r2SCAN meta-GGA run on KTlSe3 (space group P21/c), (120) surface finished: surface energy σ = 0.13 J/m2
DFT-LDA run on barium magnesium fluoride (space group No. 63), (010) surface, 14.4-Å-thick slab (remark: doubtful: it includes the strain energy of another functional's geometry) finished: surface energy σ = 0.37 J/m2
r2SCAN meta-GGA run on GdNbO3 (space group No. 29), (121) surface (remark: may be polar) finished: surface energy σ = 1.59 J/m2
HSE06 hybrid DFT run on Cs2Cu2SSe (space group No. 38), (010) surface, 5.4-Å-thick slab finished: surface energy σ = 0.16 J/m2
r2SCAN+rVV10 run on Mg2CdZn2Te5 (space group No. 119), (001) surface (remark: may be polar) finished: surface energy σ = 1.38 J/m2
r2SCAN meta-GGA run on SrMg2InSn (space group No. 107), (100) surface, 11.7-Å-thick slab finished: surface energy σ = 0.83 J/m2
r2SCAN+U run on Ca5VO6 (space group C2/m), (131) surface, ending in Ca5VO6 over Ca5VO6 finished: surface energy σ = 0.84 J/m2
r2SCAN+rVV10 run on Hg2BeTe3 (space group Cmc21), (100) surface, ending in Hg over Te finished: surface energy σ = 0.25 J/m2
r2SCAN meta-GGA run on HfNbAs (space group No. 62), (001) surface finished: surface energy σ = 1.88 J/m2
r2SCAN+rVV10 run on GdAg11GaAs3Se16 (space group No. 8), (010) surface finished: surface energy σ = 0.31 J/m2
r2SCAN+rVV10 run on Al2CrTe4 (space group No. 164), (0001) surface finished: surface energy σ = 0.12 J/m2
r2SCAN+D4 run on β-gallium germanium telluride, (0001) surface finished: surface energy σ = 0.11 J/m2